DFT results

Q: What does r2SCAN meta-GGA give for Zr3PdZn3 (Imm2)?
A: The net moment is 0.19 μB/atom.

Q: What does r2SCAN meta-GGA give for CaCu3Pt4O12 (Im-3)?
A: The energy above hull is 38 meV/atom, the density is 9.46 g/cm³, the formation energy with spin-orbit coupling is -0.949 eV/atom and the cohesive energy with spin-orbit coupling is 4.37 eV/atom.

Q: What does r2SCAN+rVV10 give for hexagonal TiB2(10-12) grown on orthorhombic AuSn4(110)?
A: The work of separation is 2.55 J/m², the shortest distance across is 2.64 Å and the contact potential is -0.957 eV.

Q: What does r2SCAN meta-GGA give for the 155Gd Mössbauer spectrum of CdGd2Pd2 (P4/mbm, no. 127)?
A: The isomer shift against a source in SmPd3 (Gd) is 0.22 mm/s, the quadrupole coupling (Gd) is 2.67 mm/s, the field gradient Vzz (Gd) is 6.08 ×10²¹ V/m² and the field gradient's asymmetry (Gd) is 0.03.

Task: estimate the r2SCAN meta-GGA result for zinc selenate (I-4, no. 82).
Answer: energy above hull 27 meV/atom, cohesive energy 3.57 eV/atom and density 3.45 g/cm³

Task: estimate the MACE-MPA-0 (machine-learned potential) result for Au2Co3Mn2NNi (Fmm2, no. 42) (biaxial ε∥ = -2.25%, (001) plane).
Answer: energy relative to the unstrained cell 9.529 meV/atom and mean in-plane stress, positive in tension -5.735 GPa

Q: What does r2SCAN meta-GGA give for AlCo2Sn3Y2 (Cm, no. 8)?
A: The electrons per atom (filled shells, Y 4d) is 2.2, the band centre from the Fermi level (filled shells, Y 4d) is -2.52 eV, the electrons per atom (filled shells, Co 3d) is 8.1, the band centre from the Fermi level (filled shells, Co 3d) is -1.48 eV, the electrons per atom (filled shells, Al 3p) is 2.2 and the band centre from the Fermi level (filled shells, Al 3p) is -3.21 eV.

Q: What does r2SCAN meta-GGA give for Ti3Rh4Ga (Pmma)?
A: The resistivity times mean free path along worst axis is 29.6 ×10⁻¹⁶ Ω m².

Q: What does r2SCAN with HSE06 band edges give for interstitial sulfur in CuS2Y (Pnma, no. 62) (optimal growth conditions for forming the defect) (remark: further charges may be stable)?
A: The formation energy with Fermi level in mid gap is 1.32 eV.

Task: estimate the r2SCAN meta-GGA result for the a-SiO2/IrPt interface (remark: a learned potential made the glass).
Answer: effective work function 5.03 eV, work function of the parted electrode 5.37 eV and unrelaxed work of separation 0.358 J/m²

Task: estimate the r2SCAN+rVV10 result for delafossite PtCoO2(0001) grown on B1 NaH(100) (remark: this method failed a lab check: work of separation).
Answer: work of separation 2.70 J/m²

Q: What does r2SCAN+rVV10 give for 3R-molybdenum diselenide (temperature: 600 K)?
A: The median free path (heat carriers) is 59 nm, the median speed (heat carriers) is 2.9 km/s and the median lifetime (heat carriers) is 15 ps.

Q: What does r2SCAN+rVV10 give for C18H20Cl6N2Si2 (P-1, no. 2)?
A: The energy of formation is -0.29 eV/atom.

Q: What does r2SCAN meta-GGA give for BaTaAsO6 (P312)?
A: The electronic permittivity is 3.59, the ionic permittivity is 10.1, the refractive index is 1.90, the birefringence is 0.219, the reflectance below the gap is 0.096 and the electronic polarisability is 14.6 Å³ per formula unit.

Q: What does r2SCAN meta-GGA give for InPt2Sr (Pmma, no. 51)?
A: The plasma frequency is 4.77 eV, the rms Fermi velocity is 6.48 ×10⁵ m/s, the resistivity times mean free path is 14.9 ×10⁻¹⁶ Ω m², the lowest plasma frequency is 4.21 eV, the highest plasma frequency is 5.22 eV and the resistivity times mean free path along best axis is 12.3 ×10⁻¹⁶ Ω m².

Task: estimate the r2SCAN meta-GGA result for SiTe2Y3 (Immm, no. 71).
Answer: phonon-limited resistivity at 300 K 25.0 μΩ cm

Task: estimate the r2SCAN+U result for AsCuMnO6 (P-31c, no. 163).
Answer: electrons per atom (filled shells, As 4p) 1.1, band centre from the Fermi level (filled shells, As 4p) -5.94 eV, electrons per atom (filled shells, O 2p) 4.9 and band centre from the Fermi level (filled shells, O 2p) -3.27 eV

Q: What does r2SCAN+rVV10 give for the 121Sb Mössbauer spectrum of BaSrAu2Sb2 (P-3m1)?
A: The isomer shift against InSb (Sb) is 1.20 mm/s, the quadrupole coupling (Sb) is 10.10 mm/s, the field gradient Vzz (Sb) is -23.0 ×10²¹ V/m² and the field gradient's asymmetry (Sb) is 0.00.

Q: What does r2SCAN+rVV10 give for Ag2HfTe3 (C2/m, no. 12)?
A: The elastic constant (C46) is 0.8 GPa.

Q: What does r2SCAN + spin-orbit coupling give for Ba2PdUS6 (C2/m)?
A: The valence spin splitting is 0.00 meV, the valence spin splitting coefficient α is 0.00 eV Å, the conduction spin splitting is 0.00 meV and the conduction spin splitting coefficient α is 0.00 eV Å.

Q: What does r2SCAN meta-GGA give for CuGaPt4 (C2/m, no. 12)?
A: The field gradient Vzz (Cu) is 1.63 ×10²¹ V/m², the field gradient's asymmetry (Cu) is 0.28, the quadrupole coupling size (Cu) is 8.66 MHz, the highest NQR line (Cu) is 4.39 MHz, the field gradient Vzz (Ga) is -3.39 ×10²¹ V/m² and the field gradient's asymmetry (Ga) is 0.68.

Q: What does HSE06 + spin-orbit coupling give for AgCuAl2Se4 (I-42m)?
A: The undoped carriers of each sign (900 K) is 8.8e+14 per cm³.

Task: estimate the r2SCAN+rVV10 result for C8H20Cl4CuN2O4 (P21/c, no. 14).
Answer: hole mass (along c) 1.7 m_e and hole mass (along b) 1.9 m_e

Task: estimate the r2SCAN+rVV10 with HSE06 band edges result for a nitrogen-for-tellurium substitution in GaLaTe2 (P21/m, no. 11) (2e site at (0.7, 0.25, 0.42), most favorable growth conditions for the defect).
Answer: formation energy with Fermi level in mid gap 2.52 eV